Computed values

r2SCAN run on MgInAl2 (P4mm) finished: mean Bader charge (Mg) = 1.44 e, mean Bader charge (In) = -0.70 e, mean Bader charge (Al) = -0.37 e
r2SCAN run on Au4 Pd1 (C2/m) finished: mean Bader basin volume (Pd) = 15.5 Å³, mean Bader basin volume (Au) = 17.5 Å³